DFT results

Calculations on Hf₅O₁₉W₃ in P-1 with r2SCAN meta-GGA yield a cell volume (54 atoms) of 760.9 Å³. Calculations on α-Ge₃N₄ with HSE06 hybrid DFT yield a cell volume of 346.4 Å³ and a number of formula units Z of 4.